Calculations on BaCoTaO5 (barium cobalt tantalum oxide) (#15) with r²SCAN+U yield a total spin moment of 0.00 μB/formula unit.
With HSEsol, we obtain for NaHgSb (P63/mmc) a total spin moment of 0.00 μB/formula unit.
Calculations on LiGeAsO5 (#12) with r2SCAN yield a total spin moment of 0.00 μB/formula unit.
With r2SCAN, we obtain for Li6Pt3Sn (R3m) a total spin moment of 0.00 μB/formula unit.
With r²SCAN+rVV10, we obtain for TlAuPuTe3 (thallium gold plutonium telluride) (#63) a total spin moment of 0.00 μB/formula unit.
Calculations on the Ta-Pt compound TaPt2 (#71) with r2SCAN yield a total spin moment of 0.00 μB/formula unit.
Calculations on KCr15S24 (potassium chromium sulfide) (#10) with r2SCAN (remark: the magnetic order is undecided) yield a total spin moment of 31.00 μB/formula unit.
Calculations on Cs4Mg3Cl10 (cesium magnesium chloride) (#64) with r2SCAN yield a total spin moment of 0.00 μB/formula unit.
Calculations on La5Zn3P3O5Br2 (R-3m) with r²SCAN+rVV10 yield a total spin moment of 0.00 μB/formula unit.
Calculations on L12 Zr3Al with r2SCAN yield a total spin moment of 0.00 μB/formula unit.
With r2SCAN, we obtain for Lu2BC2 (#139) a total spin moment of 0.00 μB/formula unit.
Calculations on PdV2Te6 (palladium vanadium telluride) (#12) with r²SCAN+rVV10 yield a total spin moment of 0.00 μB/formula unit.